Calculated properties

compound  space group  method  result
CoRhF6  C2  r²SCAN+U  energy of formation -1.97 eV/atom
SrCaSi(100) (Pnma)/HfO₂(100) (P4₂/nmc) heterostructure  -  r²SCAN+rVV10 with HSE06 band edges  valence offset (film less substrate) 4.32 eV; conduction offset (film less substrate) -1.15 eV